Simulation summary

formula  space group  system  method  remark  mean radial shift ⟨Δr⟩ of the defect's first neighbours (negative if inward) [Å]  greatest distance moved by any host atom [Å]
Sc2InAl3N6  P-3m1, trigonal  neutral In antisite on the Sc site, 48-atom supercell  DFT (r2SCAN)  -  0.044  0.050
LaRhGa6  P4/mmm  neutral Rh vacancy, 32-atom cell  DFT (r2SCAN)  -  -0.070  0.070
Sc2InS4  I41/amd, tetragonal  neutral In vacancy, 28-atom supercell  DFT (r2SCAN)  -  0.004  0.135
InAl2N2As  Cm, monoclinic  neutral Al vacancy (site 1 of 4), 36-atom supercell  DFT (r2SCAN)  doubtful: a label or description may not fit the structure that was computed  0.019  2.642
lithium metatitanate (Li2TiO3)  C2/c, monoclinic  neutral O vacancy (site 1 of 2), 36-atom supercell  DFT (r2SCAN)  -  0.134  0.201
CsRbLi2Se2  P4mm, tetragonal  neutral Se vacancy (site 2 of 2), 48-atom supercell  DFT (r2SCAN)  -  0.052  0.094
TaNb4C5  R-3m, rhombohedral  neutral Ta antisite on the Nb site (site 1 of 2), 40-atom supercell  DFT (r2SCAN)  -  -0.015  0.016
MgY4Ga3  P4/mmm  neutral Ga vacancy (site 2 of 3), 32-atom cell  DFT (r2SCAN)  -  -0.048  0.085
WPt14Pd  P4/mmm  neutral Pt vacancy (site 1 of 5), 32-atom cell  DFT (r2SCAN)  -  -0.056  0.056
Ca2Ni4InSi3  P-4m2, tetragonal  neutral Ca vacancy, 30-atom supercell  DFT (r2SCAN)  -  -0.027  0.091
Sc4CNSe2  P2/m, monoclinic  neutral C vacancy, 32-atom supercell  DFT (r2SCAN)  -  0.140  0.150
FrNa2SbS4  I-42m, tetragonal  neutral Na vacancy, 32-atom supercell  DFT (r2SCAN)  -  0.128  0.159
In3Ga5Se6S2  Pm, monoclinic  neutral In antisite on the Ga site (site 2 of 5), 32-atom supercell  r²SCAN+D3(BJ)  -  0.139  0.194
SnPtSe4  P-3m1  neutral Se-on-Pt antisite, 24-atom cell  rev-vdW-DF2  -  0.150  0.152
Sc4AuSe3  P2/c  neutral Se-on-Sc antisite (next to 1 Au and 5 Se), 32-atom cell  DFT (r2SCAN)  -  0.221  1.065
Cd3Zn4O7  R3m, rhombohedral  neutral Cd vacancy (site 2 of 3), 42-atom supercell  DFT (r2SCAN)  -  0.053  0.061
Ir2PtNiAl4  P4mm, tetragonal  neutral Al vacancy (next to 6 Al, 4 Ir and 4 Pt), 32-atom supercell  DFT (r2SCAN)  -  -0.032  0.122
Mo10Si5P  C2, monoclinic  neutral Si vacancy (next to 10 Mo), 32-atom supercell  DFT (r2SCAN)  -  -0.042  0.130